First-principles data

monoclinic W₃MoSe₄TeS₃ in Pm by PET-OMat-S+D3(BJ) (machine-learned potential) → volume of the unit cell 234.7 Å³, number of formula units Z 1
hexagonal ordered Si₀.₅Sn₀.₅ in P6₃mc by LDA → conventional cell volume (4 atoms) 105.5 Å³
tetragonal La-Pt-Ga-Al compound LaPt₂GaAl in P4/nmm by r²SCAN → cell volume 195.4 Å³, number of atoms in the cell 10
tetragonal Pd₅In₂Sb (palladium indium antimonide) in I4/mmm by r²SCAN → unit cell volume 272.0 Å³, number of atoms in the cell 16
monoclinic HfNb₂TiC₄ (hafnium niobium titanium carbide) in C2/m by MACE-MPA-0 (machine-learned potential) → volume of the conventional unit cell 182.5 Å³, number of formula units Z 2
alpha-Na2B4O7 in P-1 by PBE+D3 → unit cell volume (52 atoms) 589.7 Å³
rhombohedral K₄BeAs₂ (potassium beryllium arsenide) in R3̄m by HSE06+D3 → unit-cell volume (hexagonal axes) 670.1 Å³, number of formula units Z 3, volume per atom 31.91 Å³
monoclinic ZrSnS₄ (zirconium tin sulfide) in P2/m by r2SCAN+rVV10 → volume of the conventional unit cell 138.8 Å³, number of atoms in the cell 6
ICl in P21/c by SCAN → volume of the unit cell 571.8 Å³, number of atoms in the cell 16
monoclinic Sr₂Cu₂ZrSe₅ (strontium copper zirconium selenide) in C2/m by SevenNet-l3i5 (machine-learned potential) → cell volume V 477.8 Å³, number of formula units Z 2
monoclinic Ni-Pt-Cu compound Ni₈Pt₂Cu in C2/m by r²SCAN → volume of the unit cell 255.4 Å³, number of atoms in the cell 22
RhAuAl2 in Fm-3m by r²SCAN → unit cell volume (Z = 4) 232.6 Å³, volume per atom 14.54 Å³
TaNb2 in I4/mmm by r²SCAN → unit-cell volume (Z = 2) 108.2 Å³, volume per atom 18.03 Å³
tetragonal Nb-W compound Nb₃W₂ in I4/mmm by r²SCAN → volume of the unit cell 170.4 Å³, number of atoms in the cell 10
tetragonal Pd-Sn compound PdSn₆ in P4/mmm by LDA+SOC → conventional cell volume 168.8 Å³, number of atoms in the cell 7
monoclinic TaMo₂Se₄S₂ in Cm by r2SCAN+D3(BJ) → volume of the conventional unit cell (Z = 2) 360.2 Å³